Calculated properties

VCo2Sn (Fm-3m); PET-OMat-S (machine-learned potential); unit cell volume 217.7 Å³; number of formula units Z 4
B5N2P2As (R3m); AM05; unit cell volume (hexagonal axes, 30 atoms) 294.4 Å³; volume per atom 9.813 Å³
Ru5Rh7 (Cmmm); r2SCAN; unit cell volume (24 atoms) 327.1 Å³
Sr2ZrTiO6 (Amm2); rigid-ion Morse (force field) (remark: doubtful); unit cell volume 266.3 Å³; number of formula units Z 2
TiWN2 (R-3m); LDA; unit cell volume (hexagonal axes) 113.6 Å³; number of formula units Z 3
BaB6 (Pm-3m); PBEsol; unit cell volume (7 atoms) 76.30 Å³
LiGaAl2 (P4/mmm); r2SCAN; unit cell volume (4 atoms) 62.92 Å³
B3 MgO; PET-OMat-S (machine-learned potential); unit cell volume 98.31 Å³; number of formula units Z 4; volume per atom 12.29 Å³
WC-type ZrSe; HISS; unit cell volume (2 atoms) 39.32 Å³; volume per atom 19.66 Å³
PbBiSe2F (P4/nmm); r2SCAN; unit cell volume 252.2 Å³; number of atoms in the cell 10
ZrTa2SnSe8 (P2/m); rev-vdW-DF2; unit cell volume 292.2 Å³; number of atoms in the cell 12
Zr2Pd2GaBi (P-4m2); r2SCAN; unit cell volume 126.2 Å³; number of atoms in the cell 6; volume per atom 21.03 Å³
CaBe2N2 (P4/mbm); HSE06; unit cell volume (10 atoms) 107.5 Å³; volume per atom 10.75 Å³
AlTiPt6 (P4/mmm); SevenNet-0 (machine-learned potential); unit cell volume 122.3 Å³; number of atoms in the cell 8
TlBiGeS4 (P21/c); r2SCAN+rVV10; unit cell volume (Z = 4) 713.2 Å³
NaCaSb (P-62m); r2SCAN+rVV10; unit cell volume 256.8 Å³; number of formula units Z 3
HfZrO4 (I-4m2); PBEsol; unit cell volume 168.6 Å³; number of atoms in the cell 12
defect chalcopyrite CdGa2S4 (I-4); HSE06; unit cell volume 323.7 Å³; number of atoms in the cell 14
PbBiInTe4 (I-4m2); PBEsol; unit cell volume (14 atoms) 479.4 Å³
Ta3Zr5Si8 (Pmm2); PBE; unit cell volume (Z = 1) 280.2 Å³
Hf3SnC (Cmcm); r2SCAN; unit cell volume 363.6 Å³; number of formula units Z 4
Zn8La4C4As3P (I4mm); MACE-MPA-0 (machine-learned potential); unit cell volume 756.7 Å³; number of atoms in the cell 40
Cs2InCrI3Cl3 (Fmm2); HSE06; unit cell volume (Z = 4) 1526 Å³
MgCN2 (F222); r2SCAN; unit cell volume 221.7 Å³; number of atoms in the cell 16